Computed values

formula; symmetry; case; method; result
HgZn₃S₄; P-43m, cubic; at 300 kelvin; r²SCAN; "cubic-to-harmonic force ratio in percent at classical thermal displacements 22; percentage of the inverse lifetime of heat-carrying phonons due to four-phonon collisions 26; 100 × κC/(κP + κC) 4"
Sr₃CaSn₄O₁₂; Pm, monoclinic; at 300 kelvin; r²SCAN; "cubic-to-harmonic force ratio in percent at classical thermal displacements 15; percentage of the inverse lifetime of heat-carrying phonons due to four-phonon collisions 11; 100 × κC/(κP + κC) 12"
Ag₂MnP₂S₆; C2/c, monoclinic; at 300 kelvin; r2SCAN+rVV10; "cubic-to-harmonic force ratio in percent at classical thermal displacements 17; percentage of the inverse lifetime of heat-carrying phonons due to four-phonon collisions 29; 100 × κC/(κP + κC) 14"
Na4TlIn3O8; R-3m; at 300 K; r²SCAN; "cubic-to-harmonic force ratio in percent at classical thermal displacements 18; percentage of the inverse lifetime of heat-carrying phonons due to four-phonon collisions 6"
Na₂ZnSi₂O₆; Fdd2, orthorhombic; at 600 kelvin; r²SCAN; "cubic-to-harmonic force ratio in percent at classical thermal displacements 23; percentage of the inverse lifetime of heat-carrying phonons due to four-phonon collisions 28; 100 × κC/(κP + κC) 46"
Be₂(BO₃)F; R-3c, rhombohedral; at 600 kelvin; r²SCAN; cubic-to-harmonic force ratio in percent at classical thermal displacements 18
Sr₂GdSbO₆; P2₁/c, monoclinic; at 600 kelvin; r²SCAN; "cubic-to-harmonic force ratio in percent at classical thermal displacements 20; percentage of the inverse lifetime of heat-carrying phonons due to four-phonon collisions 16; 100 × κC/(κP + κC) 30"
Cs₂B₁₂H₁₂; Fm-3, cubic; at 300 kelvin; r²SCAN; cubic-to-harmonic force ratio in percent at classical thermal displacements 16
Cu₂FeAsO₆; P1, triclinic; at 600 kelvin; r2SCAN+U; "cubic-to-harmonic force ratio in percent at classical thermal displacements 21; percentage of the inverse lifetime of heat-carrying phonons due to four-phonon collisions 10; 100 × κC/(κP + κC) 22"
LaCuO₃; Ama2, orthorhombic; at 300 kelvin; r²SCAN; "cubic-to-harmonic force ratio in percent at classical thermal displacements 15; percentage of the inverse lifetime of heat-carrying phonons due to four-phonon collisions 3; 100 × κC/(κP + κC) 2"
VSiO(PO₄)₂; P4/ncc, tetragonal; at 600 kelvin; r2SCAN+U; "cubic-to-harmonic force ratio in percent at classical thermal displacements 18; percentage of the inverse lifetime of heat-carrying phonons due to four-phonon collisions 22; 100 × κC/(κP + κC) 31"
FrCmCl4; P-1; at 300 K; r2SCAN+rVV10; "cubic-to-harmonic force ratio in percent at classical thermal displacements 24; percentage of the inverse lifetime of heat-carrying phonons due to four-phonon collisions 14; 100 × κC/(κP + κC) 19"
Sr3Al2O6; I4/mmm; at 300 K; r²SCAN; "cubic-to-harmonic force ratio in percent at classical thermal displacements 13; percentage of the inverse lifetime of heat-carrying phonons due to four-phonon collisions 4; 100 × κC/(κP + κC) 5"
beta-YbBO₃; -; at 600 kelvin; r²SCAN; "cubic-to-harmonic force ratio in percent at classical thermal displacements 20; percentage of the inverse lifetime of heat-carrying phonons due to four-phonon collisions 11; 100 × κC/(κP + κC) 13"
Y4N2Te2S; C2/m; at 300 K; r²SCAN; "cubic-to-harmonic force ratio in percent at classical thermal displacements 15; percentage of the inverse lifetime of heat-carrying phonons due to four-phonon collisions 5; 100 × κC/(κP + κC) 3"
orthorhombic Ga2Se3; Imm2; at 300 K; r2SCAN+rVV10; "cubic-to-harmonic force ratio in percent at classical thermal displacements 18; percentage of the inverse lifetime of heat-carrying phonons due to four-phonon collisions 14; 100 × κC/(κP + κC) 1"
La2Zr2O7; C2/m; at 300 K; r²SCAN; "cubic-to-harmonic force ratio in percent at classical thermal displacements 15; percentage of the inverse lifetime of heat-carrying phonons due to four-phonon collisions 9; 100 × κC/(κP + κC) 6"
Co₂InSnO₆; R3, rhombohedral; at 300 kelvin; r2SCAN+U; "cubic-to-harmonic force ratio in percent at classical thermal displacements 15; percentage of the inverse lifetime of heat-carrying phonons due to four-phonon collisions 4; 100 × κC/(κP + κC) 1"
CaFe₂PN; Cmcm, orthorhombic; at 300 kelvin; r²SCAN; "cubic-to-harmonic force ratio in percent at classical thermal displacements 16; percentage of the inverse lifetime of heat-carrying phonons due to four-phonon collisions 3; 100 × κC/(κP + κC) 1"
ZnIn₂Te₂Se₂; P1, triclinic; at 300 kelvin; r2SCAN+rVV10; "cubic-to-harmonic force ratio in percent at classical thermal displacements 20; percentage of the inverse lifetime of heat-carrying phonons due to four-phonon collisions 9; 100 × κC/(κP + κC) 1"
BiTiNbO6; P1; at 300 K; r²SCAN; "cubic-to-harmonic force ratio in percent at classical thermal displacements 15; percentage of the inverse lifetime of heat-carrying phonons due to four-phonon collisions 11; 100 × κC/(κP + κC) 26"
La₂Be₂O₅; C2/c, monoclinic; at 600 kelvin; r²SCAN; "cubic-to-harmonic force ratio in percent at classical thermal displacements 18; percentage of the inverse lifetime of heat-carrying phonons due to four-phonon collisions 27; 100 × κC/(κP + κC) 47"
Mg₂(SeO₃)F₂; Pnma, orthorhombic; at 600 kelvin; r²SCAN; "cubic-to-harmonic force ratio in percent at classical thermal displacements 21; percentage of the inverse lifetime of heat-carrying phonons due to four-phonon collisions 8; 100 × κC/(κP + κC) 23"
CrSiTe₃; R-3, rhombohedral; at 300 kelvin; r2SCAN+rVV10; "cubic-to-harmonic force ratio in percent at classical thermal displacements 17; percentage of the inverse lifetime of heat-carrying phonons due to four-phonon collisions 5; 100 × κC/(κP + κC) 1"
Co₂PtS₄; Fd-3m, cubic; at 300 kelvin; r²SCAN; "cubic-to-harmonic force ratio in percent at classical thermal displacements 18; percentage of the inverse lifetime of heat-carrying phonons due to four-phonon collisions 4; 100 × κC/(κP + κC) 2"
Ga₇AlO₁₂; P-1, triclinic; at 300 kelvin; r²SCAN; "cubic-to-harmonic force ratio in percent at classical thermal displacements 14; percentage of the inverse lifetime of heat-carrying phonons due to four-phonon collisions 3"
PbCu3V2O8Cl2; Ibam; at 300 K; r²SCAN; "cubic-to-harmonic force ratio in percent at classical thermal displacements 16; percentage of the inverse lifetime of heat-carrying phonons due to four-phonon collisions 17; 100 × κC/(κP + κC) 32"
TlGdTe₂; R-3m, rhombohedral; at 300 kelvin; r2SCAN+rVV10; "cubic-to-harmonic force ratio in percent at classical thermal displacements 22; percentage of the inverse lifetime of heat-carrying phonons due to four-phonon collisions 17; 100 × κC/(κP + κC) 5"
CsAuS; Cmcm, orthorhombic; at 300 kelvin; r2SCAN+rVV10; "cubic-to-harmonic force ratio in percent at classical thermal displacements 24; percentage of the inverse lifetime of heat-carrying phonons due to four-phonon collisions 19; 100 × κC/(κP + κC) 7"
FeRuO4; P21/c; at 600 K; r2SCAN+U; "cubic-to-harmonic force ratio in percent at classical thermal displacements 21; percentage of the inverse lifetime of heat-carrying phonons due to four-phonon collisions 8; 100 × κC/(κP + κC) 8"
AcBrClF; R3m, rhombohedral; at 600 kelvin; r2SCAN+rVV10; "cubic-to-harmonic force ratio in percent at classical thermal displacements 26; percentage of the inverse lifetime of heat-carrying phonons due to four-phonon collisions 22; 100 × κC/(κP + κC) 9"
Ca₂Sn; Pnma, orthorhombic; at 300 kelvin; r²SCAN; "cubic-to-harmonic force ratio in percent at classical thermal displacements 18; percentage of the inverse lifetime of heat-carrying phonons due to four-phonon collisions 6; 100 × κC/(κP + κC) 9"